Compound; Symmetry; Case; Method; Electronic density of states near the Fermi level (within about 0.4 eV) [states/eV per atom]
Ti10Sn7; P-31m; molybdenum substitutional on titanium (14-fold site), 1 in 20; SG4; 0.823